DFT results

gold tin germanide Au4SnGe2 (C2/m)
functional: r2SCAN meta-GGA
unit cell volume (Z = 4): 580.7 Å³
volume per atom: 20.74 Å³

Hf3S5Te3Zr (P3m1)
functional: r2SCAN+D3(BJ)
volume of the unit cell (12 atoms): 303.6 Å³
volume per atom: 25.30 Å³

RbAuCrO4 (Cmcm)
functional: r2SCAN+rVV10
conventional cell volume: 500.9 Å³
number of formula units Z: 4

Nb2CrRu (Fm-3m)
functional: DFT (PBEsol)
unit cell volume: 238.3 Å³
number of formula units Z: 4